Calculated properties

## Zn₂SSe (space group P3m1, trigonal)
DFT-LDA results
unit cell volume: 82.25 Å³
number of formula units Z: 1

## Ca₃YTi₄O₁₂ (space group Pm, monoclinic)
r²SCAN+U results
volume of the unit cell (20 atoms): 224.8 Å³

## CsK2TlCl4 (space group P2/m)
DFT-LDA results
volume of the conventional unit cell: 245.5 Å³
number of formula units Z: 1

## NbGeAs (space group P4/nmm)
SevenNet-l3i5 (machine-learned potential) results
conventional cell volume (6 atoms): 104.2 Å³

## cubic perovskite calcium zirconium trioxide
RPBE results
volume of the unit cell: 72.40 Å³
number of atoms in the cell: 5

## FeBi₂ (space group I4/mcm, tetragonal)
HISS results
remark: doubtful
volume of the unit cell: 294.9 Å³
number of atoms in the cell: 12

## Ti₃Ga (space group Pm3̄n, cubic)
SCAN results
unit-cell volume: 129.1 Å³
number of atoms in the cell: 8

## La₄Mg₃Ni₂ (space group P2/m, monoclinic)
DFT (r2SCAN) results
volume of the unit cell: 243.7 Å³
number of atoms in the cell: 9

## CaHSCl (space group P6₃mc, hexagonal)
DFT (r2SCAN) results
volume of the conventional unit cell: 191.4 Å³
number of atoms in the cell: 8

## La₂PdIn₂ (space group C2/m, monoclinic)
rev-vdW-DF2 results
unit cell volume (Z = 4): 579.7 Å³
volume per atom: 28.98 Å³

## Pb₃Se₂Te (space group Immm, orthorhombic)
DFT-LDA results
unit-cell volume: 344.7 Å³
number of atoms in the cell: 12
volume per atom: 28.72 Å³

## SrAg10Al2 (space group Immm)
DFT (r2SCAN) results
volume of the unit cell: 489.6 Å³
number of atoms in the cell: 26

## AgCu₅Sn₂ (space group Amm2, orthorhombic)
SevenNet-l3i5 (machine-learned potential) results
unit cell volume (16 atoms): 245.5 Å³

## Pb4SSe3 (space group Cmmm)
DFT (PBEsol) results
unit cell volume: 443.2 Å³
number of formula units Z: 2

## NaAgF₆ (space group R3̄, rhombohedral)
r²SCAN+SOC results
volume of the unit cell (hexagonal axes, Z = 3): 332.8 Å³
volume per atom: 13.87 Å³

## Hf₄Fe₄Ir₂Rh₂AlIn₃ (space group Fmm2, orthorhombic)
DFT (r2SCAN) results
unit cell volume: 991.6 Å³
number of atoms in the cell: 64

## GaAl3O6 (space group P-1)
DFT (r2SCAN) results
unit cell volume: 192.0 Å³
number of atoms in the cell: 20
volume per atom: 9.600 Å³

## BaSrAl4S4Se4 (space group C222)
WC results
unit-cell volume: 716.7 Å³
number of atoms in the cell: 28

## InAl₂GaP₂Sb₂ (space group P1, triclinic)
DFT (r2SCAN) results
conventional cell volume (8 atoms): 205.6 Å³

## YBe₂ (space group P6/mmm, hexagonal)
r²SCAN+rVV10 results
cell volume V (Z = 1): 50.25 Å³

## ScRuP (space group Pnma, orthorhombic)
r²SCAN+rVV10 results
volume of the conventional unit cell: 179.3 Å³
number of formula units Z: 4

## half-Heusler ZrNiSn (space group F-43m)
PBE0 results
conventional cell volume (12 atoms): 226.3 Å³

## KScIn₂Br₆ (space group R3, rhombohedral)
DFT (r2SCAN) results
conventional cell volume (hexagonal axes): 1071 Å³
number of formula units Z: 3
volume per atom: 35.69 Å³

## Pb₇GdTh₈Cl₄₈ (space group P3̄, trigonal)
r²SCAN+rVV10 results
volume of the conventional unit cell: 1985 Å³
number of atoms in the cell: 64